Calculated properties

Compound; Symmetry; Functional; Remark; Bulk/shear modulus ratio; Longitudinal acoustic velocity [km s⁻¹]; Shear sound velocity [km s⁻¹]; Average speed of sound [km s⁻¹]; θ_Debye [K]; Minimum phonon thermal conductivity [W/m·K]
Ga6Hf10C; P-31m, #162; r2SCAN meta-GGA; metallic, and in good metals electrons carry most of the heat; 1.62; 4.56; 2.66; 2.95; 332; 0.79
ye'elimite (Ca4Al6O16S); I-43m, #217; r2SCAN meta-GGA; -; 3.30; 6.97; 3.24; 3.65; 452; 1.3
ScYO3; Imma, #74; r2SCAN meta-GGA; -; 2.18; 7.47; 3.99; 4.46; 571; 1.6
Sn2Pd4MgLa; R-3m, #166; r2SCAN meta-GGA; metallic, and in good metals electrons carry most of the heat; 2.97; 4.11; 1.98; 2.23; 246; 0.62
La3AsTe2; P-3m1, #164; r2SCAN+rVV10; metallic, and in good metals electrons carry most of the heat; 1.91; 4.11; 2.28; 2.54; 238; 0.48
AlMn4Zr5; Pmmm, #47; r2SCAN meta-GGA; metallic, and in good metals electrons carry most of the heat; 1.72; 5.10; 2.92; 3.24; 363; 0.86
PdTl2Cl4; P4/mmm, #123; r2SCAN+rVV10; -; 2.10; 2.46; 1.33; 1.48; 143; 0.30
Cu3Co2Hf3; P-62m, #189; r2SCAN meta-GGA; metallic, and in good metals electrons carry most of the heat; 2.31; 4.42; 2.32; 2.59; 311; 0.82